Formula  Symmetry  Functional  Result
cubic KCdF$_3$  #221  PBEsol  unit-cell volume (Z = 1) 85.01 Å³
rock-salt SnTe  Fm-3m  r2SCAN0  unit-cell volume (Z = 4) 256.2 Å³